Calculated properties

Within DFT-PBE, Ni₂NbAl (space group Fm3̄m) is found to have a conventional cell volume of 215.4 Å³ and a number of atoms in the cell of 16.
Within DFT-r2SCAN, Ti₃O₂S₄ (space group C2/m) is found to have a unit cell volume (72 atoms) of 1329 Å³ and a volume per atom of 18.46 Å³.
HfBi₂ (space group Pnnm) was studied in r2SCAN+rVV10, where its unit cell volume equals 634.8 Å³, its number of formula units Z equals 8 and its volume per atom equals 26.45 Å³.
Zr₂PtSi₂ (space group Immm) was studied in r2SCAN+SOC, where its unit cell volume equals 168.9 Å³ and its number of atoms in the cell equals 10.
Na₂TaNbO₆ (space group R3m) was studied in MACE-MPA-0+D3(BJ) (machine-learned potential), where its conventional cell volume (hexagonal axes) equals 379.2 Å³, its number of atoms in the cell equals 30 and its volume per atom equals 12.64 Å³.
Au₄GaSn (space group R3) was studied in PET-OMat-S (machine-learned potential), where its unit cell volume (hexagonal axes) equals 358.2 Å³, its number of formula units Z equals 3 and its volume per atom equals 19.90 Å³.
FeCoF2Cl2 (space group Cmmm) was studied in DFT-PBE, where its unit cell volume equals 189.3 Å³ and its number of formula units Z equals 2.
Mg₃AuZn₂ (space group P4/mmm) was studied in BEEF-vdW, where its cell volume V equals 110.6 Å³, its number of atoms in the cell equals 6 and its volume per atom equals 18.43 Å³.